First-principles data

Crystal	Space group	Theory	Result
M'-YTaO4	-	PET-OMAD-S (machine-learned potential)	volume of the unit cell 145.2 Å³; number of atoms in the cell 12
AlIn2Se2O2	C2/m	PBEsol	volume of the unit cell 237.9 Å³; number of formula units Z 2; volume per atom 16.99 Å³
Ac2Pt3Si	P6/mmm	r2SCAN	volume of the unit cell (Z = 2) 290.0 Å³; volume per atom 24.17 Å³
HfTi2Pt4Bi4	I-42m	r2SCAN	volume of the unit cell 515.3 Å³; number of atoms in the cell 22
TiCo2Ge	Fm-3m	r2SCAN	volume of the unit cell 195.4 Å³; number of formula units Z 4
Mg2SbS2	P63/mmc	LDA	volume of the unit cell 226.0 Å³; number of formula units Z 2
MgAgZn2Te4	Ama2	HSEsol	volume of the unit cell 949.2 Å³; number of atoms in the cell 32
Lu	P63/mmc	r2SCAN	volume of the unit cell (2 atoms) 57.97 Å³
BaGeAs2	C2/c	r2SCAN+rVV10	volume of the unit cell 1803 Å³; number of formula units Z 16
SrCaNb2O6	Imm2	PBEsol	volume of the unit cell (20 atoms) 250.3 Å³
Rb2AcOsO6	Fm-3m	r2SCAN	volume of the unit cell (40 atoms) 660.3 Å³; volume per atom 16.51 Å³
Cd2As2Te	P2221	r2SCAN	volume of the unit cell 306.5 Å³; number of atoms in the cell 10
C18H10F2N2O4	P21/c	rVV10	volume of the unit cell (72 atoms) 700.6 Å³; volume per atom 9.730 Å³
CH5PO	P21/m	r2SCAN+D4	volume of the unit cell (Z = 2) 150.6 Å³
Pt5Cu	Cmmm	PBEsol	volume of the unit cell 173.6 Å³; number of formula units Z 2
Mo2C	Pbcn	PBE0	volume of the unit cell 145.9 Å³; number of formula units Z 4
NiS	Fm-3m	PET-MAD-S 1.6 (machine-learned potential)	volume of the unit cell 103.6 Å³; number of atoms in the cell 8
Ta3Ru	Fm-3m	r2SCAN	volume of the unit cell (Z = 4) 265.8 Å³
Ti3TaCN3	P4/mmm	r2SCAN	volume of the unit cell (Z = 1) 79.56 Å³; volume per atom 9.946 Å³
rhombohedral BiI3	-	vdW-DF2	volume of the unit cell (hexagonal axes) 1159 Å³; number of atoms in the cell 24; volume per atom 48.31 Å³
CsHf2Sb3O12	R-3c	r2SCAN	volume of the unit cell (hexagonal axes, Z = 6) 1965 Å³
In3Al3P5Sb	P3m1	r2SCAN	volume of the unit cell (Z = 1) 292.3 Å³
K2SnSeTe	P21/m	PET-OMat-S+D3(BJ) (machine-learned potential)	volume of the unit cell 382.0 Å³; number of atoms in the cell 10
ZnSeO4	I41/a	LDA	volume of the unit cell 272.5 Å³; number of formula units Z 4
CoSi4O10	P4/ncc	PET-OMat-S+D3(BJ) (machine-learned potential)	volume of the unit cell (Z = 4) 799.5 Å³
Ca2Ru4ZnGe3	I4/mmm	r2SCAN	volume of the unit cell (40 atoms) 716.8 Å³
MnCrNbO6	P312	r2SCAN+rVV10	volume of the unit cell 88.92 Å³; number of atoms in the cell 9
Ca6Pd2Ag	Immm	r2SCAN	volume of the unit cell 1050 Å³; number of atoms in the cell 36
CdZn4STe4	Imm2	SG4	volume of the unit cell (20 atoms) 542.0 Å³; volume per atom 27.10 Å³
SmCoGe	Pnma	r2SCAN	volume of the unit cell 222.4 Å³; number of atoms in the cell 12; volume per atom 18.53 Å³
rock-salt TiC	Fm-3m	PBE	volume of the unit cell (8 atoms) 81.67 Å³
double perovskite Ca3WO6	-	HSE06	volume of the unit cell (Z = 2) 257.2 Å³